Computed values

## beta-germanium disulphide (space group No. 14), CB electrons
HSE results
absolute Seebeck coefficient S(T = 300 K) at doping level N = 1e+18 cm⁻³: -540 uV/K
absolute Seebeck coefficient S(T = 300 K) at doping level N = 1e+19 cm⁻³: -343 uV/K
absolute Seebeck coefficient S(T = 300 K) at doping level N = 1e+20 cm⁻³: -154 uV/K
absolute Seebeck coefficient S(T = 300 K) at doping level N = 1e+21 cm⁻³: -7 uV/K

## orthorhombic CuSbTe (space group No. 31), constrained to the NiSbTe lattice
r²SCAN results
density of electronic states g(E) within roughly 0.2 eV on either side of the Fermi level: 0.377 states/eV per atom
direction-averaged Drude plasma frequency: 4.388 eV
(ρλ)_avg over directions: 17.65 10⁻¹⁶ Ω m²

## monoclinic ZnSiAsP (space group No. 9)
r²SCAN results
high-frequency dielectric constant: 10.2
ionic contribution to the dielectric constant: 1.70
n: 3.20
birefringence Δn: 0.026
below-bandgap Fresnel reflectance: 0.274
high-frequency polarizability α∞: 14.5 Å³ per formula unit

## monoclinic ZnFe2Se4O12 (space group No. 7)
r2SCAN+U results
average Bader volume of Zn: 10.7 Å^3
average Bader volume of Fe: 7.7 Å^3
average Bader volume of Se: 15.4 Å^3
average Bader volume of O: 14.9 Å^3

## monoclinic PbS3 (space group No. 11)
HSE06 + spin-orbit coupling results
conductivity-to-relaxation-time ratio (undoped, most conductive direction, 300 K): 2.4e-05 ×10¹⁸ per Ω m s
conductivity-to-relaxation-time ratio (undoped, most conductive direction, 600 K): 0.021 ×10¹⁸ per Ω m s
conductivity-to-relaxation-time ratio (undoped, most conductive direction, 900 K): 0.25 ×10¹⁸ per Ω m s
electrical conductivity divided by relaxation time (undoped, second-best conducting axis, 300 K): 1.5e-05 ×10¹⁸ per Ω m s
electrical conductivity divided by relaxation time (undoped, second-best conducting axis, 600 K): 0.014 ×10¹⁸ per Ω m s
electrical conductivity divided by relaxation time (undoped, second-best conducting axis, 900 K): 0.18 ×10¹⁸ per Ω m s

## tetragonal Rh2SrB2N (space group No. 139)
r²SCAN results
distance between the nearest boron and nitrogen atoms: 1.43 Å
distance between the nearest rhodium and boron atoms: 2.22 Å
distance between the nearest strontium and nitrogen atoms: 2.72 Å

## alpha-yttrium sulfofluoride, Y interstitial
HSE results
remark: further charges may be stable
charge-state transition level (3+/2+) referenced to the VBM: 2.07 eV
charge-state transition level (3+/2+) under the CBM: 0.21 eV
charge-state transition level (2+/+) referenced to the VBM: 2.19 eV
charge-state transition level (2+/+) under the CBM: 0.09 eV
charge-state transition level (+/0) referenced to the VBM: 2.26 eV
charge-state transition level (+/0) under the CBM: 0.02 eV

## hexagonal Ga3PtZr2 (space group No. 194), neutral missing Pt atom, 36-atom supercell, elemental reference states
r2SCAN+SOC results
remark: doubtful: it includes the strain energy of another functional's geometry
energy of formation: 3.0 eV